Within r2SCAN+rVV10, tetragonal Cs2IrI2Br4 in I4/mmm is found to have an electric field gradient (EFG) V$_{zz}$ at cesium nuclei of 0.16 ×10²¹ V/m², a cesium electric field gradient (EFG) asymmetry parameter of 0.00, an absolute value of the nuclear quadrupole coupling constant of cesium of 0.013 MHz, a frequency of the uppermost Cs NQR line of 0.003 MHz, an electric field gradient (EFG) V$_{zz}$ at iodine nuclei of 59.6 ×10²¹ V/m² and an iodine electric field gradient (EFG) asymmetry parameter of 0.00.
monoclinic Li$_{2}$Co$_{3}$O$_{6}$ in Cc, no. 9 was studied in r2SCAN+U, where its E above hull equals 46 meV per atom and its ρ$_{calc}$ equals 4.89 g/cm3.
Na2Ba6Si4O15 in P21/c was studied in DFT (r2SCAN), where its pressure coefficient of the band gap dE_g/dP equals 40.6 meV/GPa, its theoretical volume deformation potential of the band gap a$_{V}$ equals -3.33 eV, its theoretical change in the smallest direct energy gap per unit volumetric strain equals -3.43 eV and its bulk modulus (K) equals 82.1 GPa.
RbBTiO4 in F-43m was studied in DFT (r2SCAN), where its atomic volume equals 15.4 A^3/atom.
monoclinic Zn$_{3}$Se$_{2}$S in Cc, no. 9 was studied in MPB, on r2SCAN with the gap of HSE06, where its minimum waveguide pitch (two guides, λ = 532 nm) equals 590 nm.
Within DFT (r2SCAN), aphthitalite (K$_{1.5}$Na$_{0.5}$SO$_{4}$) is found to have an average vibrational frequency of the potassium atoms of 129 cm^-1, an average vibrational frequency of the sodium atoms of 196 cm^-1, an average vibrational frequency of the sulfur atoms of 680 cm^-1 and an average vibrational frequency of the oxygen atoms of 481 cm^-1.
tetragonal Ru$_{2}$CoNiAl$_{4}$ in P4/mmm, no. 123 (P4/mmm order with 33% unlike pairs) was studied in SevenNet-0 (machine-learned potential), where its energy per atom referenced to the P4/mmm-ordered phase with 100% unlike pairs equals -18.97 meV per atom.
Na2CuGaF6 in C2/m was studied in hybrid DFT (HSE06), where its theoretical bandgap equals 4.27 eV.
tetragonal CuAuF$_{4}$ in I4/mcm, no. 140 was studied in DFT (r2SCAN), where its DOS at the Fermi level equals 0.27 per eV per atom.
Within DFT (PBEsol), the point defect v$_\text{Cu}^{0}$ (next to 4 Co and 5 Ti) in tetragonal Ti$_{3}$MoCo$_{2}$Cu$_{2}$ in P4mm, no. 99 (32-atom cell) is found to have a density of states N(E) averaged over approximately E$_{F}$ ± 0.4 eV of 0.834 states/eV per atom.
I41/amd YSi2(001) on I-42d ZnSnAs2(110) was studied in r2SCAN+rVV10 with HSE06 band edges (remark: this method failed a lab check: a barrier's change between two metals on one substrate), where its n-SBH equals 0.17 eV and its p-SBH equals 0.47 eV.
Within DFT (r2SCAN), orthorhombic Ca$_{6}$Si$_{2}$Sb in Immm, no. 71 is found to have a 450 nm reflectance of 48 %, a 550 nm reflectance of 37 %, a 633 nm reflectance of 38 % and a 650 nm reflectance of 39 %.
monoclinic Ba$_{2}$Bi$_{2}$O$_{2}$Se$_{3}$ in C2/m, no. 12 (at 600 K) was studied in r2SCAN+rVV10, where its κ$_{ph}$ equals 0.88 W/(m·K), its lattice thermal conductivity κ$_{pure}$ of isotopically pure material equals 0.88 W/(m·K), its κ$_{lat}$ (grain size 100 nm) equals 0.79 W/(m·K), its phonon thermal diffusivity D$_{ph}$ equals 0.57 mm²/s, its heat capacity at constant volume (C$_{v}$) equals 1.54 MJ/(m³ K) and its heat-capacity-weighted anharmonic linewidth-to-frequency ratio in percent equals 6.7.
Within r2SCAN+rVV10, a cubic palladium(100)/orthorhombic barium titanate (100) stack is found to have a shortest nearest-neighbor distance across the interface of 2.12 Å and an interface dipole Δ of 0.513 eV.
Y4NiAg3 in P4/mmm was studied in DFT (r2SCAN), where its resistivity–mean free path product along the worst axis equals 12.8 ×10⁻¹⁶ Ω m².
Within r2SCAN+U, triclinic Mn$_{5}$Cr(PO$_{4}$)$_{6}$ in P1, no. 1 is found to have a shear modulus G of 45.4 GPa, a Young modulus of 122 GPa, a lateral contraction ratio ν of 0.35, a ρ$_{calc}$ of 3.47 g/cm3, a bulk modulus (K) of 134 GPa and a universal anisotropy index (5G_V/G$_{R}$ + K$_{V}$/K$_{R}$ − 6) of 2.1.